{"compound": "monolayer PdSe2 on ZrSiSe", "method": "r²SCAN+rVV10 with HSE06 band edges", "remark": "this method failed a lab check: a barrier's change between two contacts, against spectra", "Schottky barrier height for electrons [eV]": 1.221, "Schottky barrier height for holes [eV]": 1.024}
{"compound": "Zr5Pb3 contact to AlGaN2(0001)", "method": "r²SCAN with HSE06 band edges", "remark": "this method failed its lab check", "Schottky barrier height for electrons [eV]": 1.44, "Schottky barrier height for holes [eV]": 2.75}
{"compound": "P4/mmm MnIr(110) on a Pnma Bi2S3(100) substrate", "method": "r²SCAN+rVV10 with HSE06 band edges", "remark": "this method failed a lab check: a barrier's change between two metals on one substrate", "Schottky barrier height for electrons [eV]": -0.576, "Schottky barrier height for holes [eV]": 2.20}
{"compound": "NbCrN contact to c-BN(001)", "method": "r²SCAN with HSE06 band edges", "remark": "this method failed its lab check", "Schottky barrier height for electrons [eV]": 4.14, "Schottky barrier height for holes [eV]": 1.64}
{"compound": "TiB2 on CdZnTe2(001)", "method": "r²SCAN with HSE06 band edges", "remark": "this method failed a lab check: a barrier's change between two contacts on one III–V crystal; this method failed a lab check: a barrier's change between two nitrides or other such compounds on Si or Ge", "Schottky barrier height for electrons [eV]": 0.89, "Schottky barrier height for holes [eV]": 0.58}
{"compound": "Pm-3m CuAu3(110) on Fm-3m Na2S(111)", "method": "r²SCAN+rVV10 with HSE06 band edges", "remark": "this method failed a lab check: a barrier's change between two metals on one substrate", "Schottky barrier height for electrons [eV]": 1.19, "Schottky barrier height for holes [eV]": 2.39}
{"compound": "Pm-3m CuAu3(100) on an I4_1/a SrWO4(001) substrate", "method": "r²SCAN+rVV10 with HSE06 band edges", "remark": "this method failed a lab check: a barrier's change between two metals on one substrate", "Schottky barrier height for electrons [eV]": 1.58, "Schottky barrier height for holes [eV]": 4.37}
{"compound": "R3m NiS(11-20) on a P3_221 SiO2(01-11) substrate", "method": "r²SCAN+rVV10 with HSE06 band edges", "remark": "this method failed a lab check: a barrier's change between two metals on one substrate", "Schottky barrier height for electrons [eV]": 3.84}
{"compound": "CuZn(110) on B2O3(01−11) (trigonal boria structure)", "method": "r²SCAN+rVV10 with HSE06 band edges", "Schottky barrier height for electrons [eV]": 3.00}
{"compound": "Pm-3m ZrRh3(100) on F-43m InAs(100)", "method": "r²SCAN+rVV10 with HSE06 band edges", "remark": "this method failed a lab check: a barrier's change between two metals on one substrate", "Schottky barrier height for electrons [eV]": -0.500, "Schottky barrier height for holes [eV]": 0.791}
{"compound": "ZrIr2 contact to GaAs(110)", "method": "r²SCAN with HSE06 band edges", "remark": "this method failed its lab check", "Schottky barrier height for electrons [eV]": 0.41, "Schottky barrier height for holes [eV]": 0.82}
{"compound": "interface between Zn(0001) and corundum-structured Ga2O3(11−20)", "method": "r²SCAN+rVV10 with HSE06 band edges", "Schottky barrier height for electrons [eV]": 0.26}
{"compound": "Fm-3m HfB12(110) on a C222_1 Y3TaO7(100) substrate, coincidence cell 2", "method": "r²SCAN+rVV10 with HSE06 band edges", "remark": "this method failed a lab check: a barrier's change between two metals on one substrate", "Schottky barrier height for electrons [eV]": 1.36, "Schottky barrier height for holes [eV]": 3.70}
{"compound": "P6_3/mmc CrSb(0001) on a R-3c Al2O3(0001) substrate", "method": "r²SCAN+rVV10 with HSE06 band edges", "remark": "this method failed a lab check: a barrier's change between two metals on one substrate", "Schottky barrier height for electrons [eV]": 3.87, "Schottky barrier height for holes [eV]": 4.32}
{"compound": "InGaAs2 covered by a-Ga2Zr2O7", "method": "r²SCAN with hybrid band edges", "remark": "a learned potential made the glass; this method failed its lab check", "CBO (Ga2Zr2O7 relative to InGaAs2) [eV]": 2.18, "VBO (barrier for holes) [eV]": 2.948}
{"compound": "P6/mmm NbAu2(11-20) on a P-42m AgIn5Se8(001) substrate", "method": "r²SCAN+rVV10 with HSE06 band edges", "remark": "this method failed a lab check: a barrier's change between two metals on one substrate", "Schottky barrier height for electrons [eV]": 0.395, "Schottky barrier height for holes [eV]": 0.786}
{"compound": "C2/c Cu6Sn5(110) on a Fm-3m SrS(100) substrate", "method": "r²SCAN+rVV10 with HSE06 band edges", "remark": "this method failed a lab check: a barrier's change between two metals on one substrate", "Schottky barrier height for electrons [eV]": 1.11, "Schottky barrier height for holes [eV]": 2.31}
{"compound": "Pm-3m TmTl(111) on an I-42m Cu2CdGeTe4(001) substrate", "method": "r²SCAN+rVV10 with HSE06 band edges", "remark": "this method failed a lab check: a barrier's change between two metals on one substrate; 4f levels left out", "Schottky barrier height for electrons [eV]": 0.398, "Schottky barrier height for holes [eV]": 0.127}
{"compound": "Pnma NiSi(111) on a P-3m1 HfS2(0001) substrate", "method": "r²SCAN+rVV10 with HSE06 band edges", "remark": "this method failed a lab check: a barrier's change between two metals on one substrate", "Schottky barrier height for electrons [eV]": 0.27, "Schottky barrier height for holes [eV]": 1.58}
{"compound": "Pnma IrGe(001) on a C2/m Gd3BiO3(001) substrate", "method": "r²SCAN+rVV10 with HSE06 band edges", "remark": "this method failed a lab check: a barrier's change between two metals on one substrate; 4f levels left out", "Schottky barrier height for electrons [eV]": 1.04, "Schottky barrier height for holes [eV]": -0.421}
{"compound": "ScGa2 contact to AlGaSb2(001)", "method": "r²SCAN with HSE06 band edges", "remark": "this method failed its lab check", "Schottky barrier height for electrons [eV]": 0.26, "Schottky barrier height for holes [eV]": 0.59}
{"compound": "Cr(100)–monolayer WSi2N4 interface", "method": "r²SCAN+rVV10 with HSE06 band edges", "remark": "this method failed a lab check: a barrier's change between two contacts, against spectra", "Schottky barrier height for electrons [eV]": 0.30, "Schottky barrier height for holes [eV]": 2.394}
{"compound": "TiIr on β-Ga2O3(100)", "method": "r²SCAN with HSE06 band edges", "remark": "this method failed its lab check", "Schottky barrier height for electrons [eV]": 0.35, "Schottky barrier height for holes [eV]": 3.84}
{"compound": "In2AsP covered by a-Ga0.9Hf0.1O1.13N0.28", "method": "r²SCAN with hybrid band edges", "remark": "a learned potential made the glass; this method failed its lab check", "CBO (Ga0.9Hf0.1O1.13N0.28 relative to In2AsP) [eV]": 1.243, "VBO (barrier for holes) [eV]": 1.94}
{"compound": "IrTe2–monolayer GeSe interface", "method": "r²SCAN+rVV10 with HSE06 band edges", "remark": "this method failed a lab check: a barrier's change between two contacts, against spectra", "Schottky barrier height for electrons [eV]": 1.51, "Schottky barrier height for holes [eV]": 0.357}
{"compound": "P-6m2 NbN(10-11) on a R3m MoS2(0001) substrate", "method": "r²SCAN+rVV10 with HSE06 band edges", "remark": "this method failed a lab check: a barrier's change between two metals on one substrate", "Schottky barrier height for electrons [eV]": 0.55, "Schottky barrier height for holes [eV]": 0.86}
{"compound": "amorphous Nb0.9Ga0.1O2.4 on 4H-SiC", "method": "r²SCAN with hybrid band edges", "remark": "a learned potential made the glass; this method failed a lab check: barrier for electrons", "CBO (Nb0.9Ga0.1O2.4 relative to 4H-SiC) [eV]": -0.182}
{"compound": "Pnma Nb2C(011) on a P2_1/c Ca3WO6(001) substrate", "method": "r²SCAN+rVV10 with HSE06 band edges", "remark": "this method failed a lab check: a barrier's change between two metals on one substrate", "Schottky barrier height for electrons [eV]": 0.599, "Schottky barrier height for holes [eV]": 4.02}
{"compound": "NbRh3 on InAlP2(001)", "method": "r²SCAN with HSE06 band edges", "remark": "this method failed its lab check", "Schottky barrier height for electrons [eV]": 0.84, "Schottky barrier height for holes [eV]": 1.39}
{"compound": "Cr on GaP(001)", "experiment": "Cr on GaP: Schottky barrier for electrons 1.18 eV (300 K, n-type; average where reported values spread)", "method": "r²SCAN with HSE06 band edges", "remark": "this method failed a lab check: a barrier's change between two contacts on one III–V crystal; this method failed a lab check: a barrier's change between two nitrides or other such compounds on Si or Ge", "Schottky barrier height for electrons [eV]": 1.25, "Schottky barrier height for holes [eV]": 0.98}
{"compound": "P2_1/c MoO2(10-1) on a F-43m AlAs(110) substrate", "method": "r²SCAN+rVV10 with HSE06 band edges", "remark": "this method failed a lab check: a barrier's change between two metals on one substrate", "Schottky barrier height for electrons [eV]": 1.29, "Schottky barrier height for holes [eV]": 0.690}
{"compound": "YRh5 contact to Si(111)", "method": "r²SCAN with HSE06 band edges", "remark": "this method failed its lab check", "Schottky barrier height for electrons [eV]": 0.53, "Schottky barrier height for holes [eV]": 0.59}